formula & space group & experiment & method & result \\
\hline
NiTi$_2$S$_4$ & C2/m, monoclinic & - & r2SCAN+rVV10 & density 4.19 g/cm³; energy above competing phases -1 meV/atom; cohesive energy 5.23 eV/atom \\
NaLaNbMoO$_6$ & P2$_1$, monoclinic & - & r2SCAN & density 5.88 g/cm³; cohesive energy 6.21 eV/atom \\
Ra$_2$LaPaO$_6$ & R-3, rhombohedral & - & r2SCAN & density 8.23 g/cm³; energy above competing phases -79 meV/atom; cohesive energy 6.54 eV/atom \\
Ti$_2$MoB$_6$ & P6/mmm, hexagonal & - & PBE & density 5.50 g/cm³; energy above competing phases 38 meV/atom; cohesive energy 6.86 eV/atom; states at Fermi level 0.25 per eV per atom \\
LaRhTe & Pnma, orthorhombic & - & r2SCAN & density 8.23 g/cm³; cohesive energy 5.16 eV/atom; states at Fermi level 0.03 per eV per atom \\
Ca$_3$Fe$_2$O$_5$Br$_2$ & Cmmm, orthorhombic & - & r2SCAN+rVV10 & density 4.00 g/cm³; energy above competing phases 13 meV/atom; cohesive energy 5.22 eV/atom \\
Cs$_3$NiO$_3$ & Cmcm, orthorhombic & - & r2SCAN & density 4.80 g/cm³; energy above competing phases -6 meV/atom; cohesive energy 3.46 eV/atom \\
TaCo$_3$Si$_2$ & P6/mmm, hexagonal & - & PBE & density 9.35 g/cm³; energy above competing phases 177 meV/atom; cohesive energy 5.82 eV/atom; states at Fermi level 0.97 per eV per atom \\
Zr$_2$Pb$_2$C & P-3m1, trigonal & - & r2SCAN+rVV10 & density 9.15 g/cm³; energy above competing phases 149 meV/atom; cohesive energy 5.68 eV/atom; states at Fermi level 0.72 per eV per atom \\
LiEu$_2$CuGe$_2$ & Imm2, orthorhombic & - & PBE & density 6.46 g/cm³; energy above competing phases 87 meV/atom; cohesive energy 3.19 eV/atom; states at Fermi level 0.94 per eV per atom \\
Nd$_2$Rh$_3$CuGe$_4$ & C222, orthorhombic & - & r2SCAN & density 8.81 g/cm³; energy above competing phases 30 meV/atom; states at Fermi level 0.44 per eV per atom \\
Sc3Sn2 & Pnma & - & r2SCAN & density 4.96 g/cm³; energy above competing phases 116 meV/atom; cohesive energy 4.35 eV/atom; states at Fermi level 0.39 per eV per atom \\
MnUO$_4$ & Imma, orthorhombic & density 7.38 g/cm³ (directly measured, about 2% below X-ray density) & r2SCAN+U+rVV10 & density 7.73 g/cm³; energy above competing phases -32 meV/atom \\
V2RhAl2 & I4/mmm & - & r2SCAN & density 6.27 g/cm³; cohesive energy 4.99 eV/atom; states at Fermi level 0.51 per eV per atom \\
LaN & Cmcm, orthorhombic & LaN (Fm-3m): density 6.73 g/cm³, cohesive energy 1205 kJ/mol (heats of formation) & r2SCAN & density 6.44 g/cm³; cohesive energy 5.74 eV/atom \\
ordered Sr$_{0.5}$Ca$_{0.5}$Br$_2$ & P2/c, monoclinic & - & optB88-vdW & density 3.57 g/cm³ \\
Cs$_3$NiO$_4$ & I-42m, tetragonal & - & r2SCAN+U & density 4.50 g/cm³; energy above competing phases 178 meV/atom \\
Pt$_3$S$_2$Br$_2$ & Immm, orthorhombic & - & r2SCAN+rVV10 & density 8.88 g/cm³; energy above competing phases 4 meV/atom; cohesive energy 4.35 eV/atom \\
Ag3PO4 & P-43n & density 6.37 g/cm³ & PBE & density 6.10 g/cm³; energy above competing phases 7 meV/atom; cohesive energy 3.98 eV/atom \\
CeNi2Sb2 & P4/nmm & - & PBE & density 8.30 g/cm³; energy above competing phases 39 meV/atom; cohesive energy 4.47 eV/atom; states at Fermi level 1.45 per eV per atom \\
CuAu-I-type MnIr & - & - & r2SCAN & density 15.14 g/cm³; cohesive energy 5.65 eV/atom; states at Fermi level 0.47 per eV per atom \\
LiRuSn$_4$ & I4/mcm, tetragonal & - & PBE & density 7.61 g/cm³; energy above competing phases -30 meV/atom; cohesive energy 3.75 eV/atom; states at Fermi level 0.42 per eV per atom \\
LiScTe2 & P-3m1 & - & r2SCAN+rVV10 & density 4.99 g/cm³; energy above competing phases -52 meV/atom; cohesive energy 4.11 eV/atom \\
MnRuCl$_6$ & R-3, rhombohedral & - & r2SCAN+U & density 3.45 g/cm³; energy above competing phases 61 meV/atom \\
Ni$_6$Fe$_3$Se$_4$S$_4$ & R3m, rhombohedral & - & PBE & density 6.15 g/cm³; energy above competing phases 14 meV/atom; cohesive energy 4.25 eV/atom; states at Fermi level 0.44 per eV per atom \\
CuAu-ordered CuGaS2 & P-4m2 & CuGaS2 (gallite, I-42d): density 4.35 g/cm³ (calculated from X-ray cell) & r2SCAN & density 4.42 g/cm³; energy above competing phases 10 meV/atom; cohesive energy 3.86 eV/atom \\
double perovskite Cs$_2$NaLaCl$_6$ & - & Cs2NaLaCl6 (elpasolite, Fm-3m): density 3.26 g/cm³ (single crystal, Ce-doped) & r2SCAN+rVV10 & density 3.29 g/cm³; energy above competing phases 17 meV/atom; cohesive energy 4.01 eV/atom \\
Ba$_2$BiF & I-42d, tetragonal & - & r2SCAN & density 5.95 g/cm³; energy above competing phases 205 meV/atom; cohesive energy 3.93 eV/atom \\
BaB$_2$O$_4$ & R-3, rhombohedral & BaB2O4 (β, R3c): density 3.85 g/cm³ (298 K) & r2SCAN & density 3.70 g/cm³; cohesive energy 6.58 eV/atom \\
La$_2$Mn$_7$O$_{10}$ & P-1, triclinic & - & r2SCAN+U & density 5.33 g/cm³; energy above competing phases 110 meV/atom \\
Ce5Fe2B6 & R-3m & - & r2SCAN & density 7.20 g/cm³; energy above competing phases -9 meV/atom; cohesive energy 5.50 eV/atom; states at Fermi level 0.93 per eV per atom \\
CuBe2BS4 & P-421m & - & r2SCAN & density 3.22 g/cm³; energy above competing phases 7 meV/atom; cohesive energy 4.51 eV/atom \\